Calculated properties

1. Chevrel phase NpMo6Se8: r2SCAN nearest neighbours (Mo–Se) 2.52 Å, nearest neighbours (Np–Se) 2.88 Å
2. C20H8NiS12 (space group P-1): r2SCAN+rVV10 interband ε2 (3 eV) 2.8, interband ε2 (5 eV) 3.6